Ag$_4$Hg$_2$SiGeSe$_4$Te$_4$ in C2, monoclinic by PET-OMAD-S (machine-learned potential) => cell volume V 902.4 Å³, number of formula units Z 2, volume per atom 28.20 Å³
Ta4Si2C3 in P-3m1 by r2SCAN meta-GGA => cell volume 114.8 Å³, number of formula units Z 1
Mn$_2$Ni$_2$SbTe in F-43m, cubic by r2SCAN meta-GGA => unit cell volume 1671 Å³, number of formula units Z 16
H$_{30}$Si$_{14}$C$_6$O$_{25}$ in R-3, rhombohedral by r2SCAN+rVV10 => unit-cell volume (hexagonal axes) 3368 Å³, number of formula units Z 3